Calculated properties

According to r²SCAN, ordered Mg0.5Zn0.5 (Cmmm, No. 65) has a spectral width of the indefinite-permittivity range of 0.00 eV and an average interband ε₂ between 800 and 2500 nm of 66.

According to r²SCAN, Pd4SnB (Cmc2_1, No. 36) has a spectral width of the indefinite-permittivity range of 0.00 eV and an average interband ε₂ between 800 and 2500 nm of 37.